Simulation summary

r²SCAN run on amorphous Sc2O3, interstitial Cu, mean over sites, Fermi level at the valence band's top, against fcc Cu (remark: the same calculation in HSE06 failed its lab check; a learned potential made the glass) finished: formation energy (charge +2) = -2.07 eV, formation energy (charge +1) = -0.60 eV, formation energy (charge 0) = 3.06 eV, formation energy (charge -1) = 6.23 eV